HfZr3Se8 [P1] by GGA-PBE => conventional cell volume (12 atoms) 288.3 Å³, volume per atom 24.03 Å³
Co2IrPd2 [I4/mmm] by r²SCAN => conventional cell volume (Z = 2) 134.6 Å³
pyrite-type SiP2 by HSE => conventional cell volume 184.6 Å³, number of formula units Z 4
LaIr2Al2 [I4/mmm] by HSE => conventional cell volume (10 atoms) 189.2 Å³
MgCaGe2P4 [I-4] by optPBE-vdW => conventional cell volume 379.3 Å³, number of formula units Z 2
KTP-type KSnO(AsO4) by r²SCAN => conventional cell volume 995.2 Å³, number of formula units Z 8
Rb2AuI4 [P4/mmm] by r²SCAN => conventional cell volume 327.2 Å³, number of formula units Z 1
Zn4SO3 [P-43m] by BLYP => conventional cell volume 117.2 Å³, number of atoms in the cell 8
ScLu2AlO6 [C2/m] by r²SCAN+D3(BJ)-ATM => conventional cell volume (20 atoms) 219.8 Å³, volume per atom 10.99 Å³
Ti3Nb2MoSi2 [C2] by GGA-PBEsol => conventional cell volume 243.7 Å³, number of atoms in the cell 16
NaLiS [F-43m] by PET-OMAD-S (machine-learned potential) => conventional cell volume (12 atoms) 232.5 Å³
CdHgZn2Te4 [R3m] by r²SCAN => conventional cell volume (hexagonal axes) 765.8 Å³, number of atoms in the cell 24, volume per atom 31.91 Å³
LuZrMnB6 [Pbam] by r²SCAN => conventional cell volume (36 atoms) 343.1 Å³
Ni5Ge [P-1] by SevenNet-l3i5 (machine-learned potential) => conventional cell volume (Z = 1) 67.36 Å³, volume per atom 11.23 Å³
Cd4Pd2GaAl [P-6m2] by SevenNet-l3i5 (machine-learned potential) => conventional cell volume 152.0 Å³, number of atoms in the cell 8
ZnSnSiO5 [C2/c] by rigid-ion Morse (force field) => conventional cell volume 396.9 Å³, number of formula units Z 4, volume per atom 12.40 Å³
TaCoIrAl [Pmmm] by GGA-PBEsol => conventional cell volume (Z = 1) 55.76 Å³
LiFe2SiP [I4mm] by GGA-PBEsol => conventional cell volume (Z = 2) 128.4 Å³
Cu2GaInO4 [P-3m1] by GGA-PBEsol => conventional cell volume 98.41 Å³, number of formula units Z 1, volume per atom 12.30 Å³
CaZn2As2 [P-3m1] by GGA-PBEsol => conventional cell volume 101.9 Å³, number of formula units Z 1
BaCeV2O8 [P-3m1] by r²SCAN => conventional cell volume 214.2 Å³, number of formula units Z 1
W4S5Se3 [Cm] by PBE+D3(BJ) => conventional cell volume 439.1 Å³, number of formula units Z 2
BP [P-6m2] by SevenNet-l3i5 (machine-learned potential) => conventional cell volume (2 atoms) 21.73 Å³
Sb3Se8 [R-3] by GGA-PBEsol => conventional cell volume (hexagonal axes) 855.9 Å³, number of atoms in the cell 33, volume per atom 25.94 Å³